Compound	Space group	Case	Method	Largest local spin magnetic moment μ_spin [Bohr magnetons]
ordered K1.5Na0.5PO3F	P-3m1	neutral native fluorine interstitial (F_i), 42-atom supercell	PBEsol	0.084